NiPt2 [C2/m] by r2SCAN+SOC => magnetic anisotropy constant 3.46 MJ/m³, magnetic anisotropy energy 0.91 meV per magnetic atom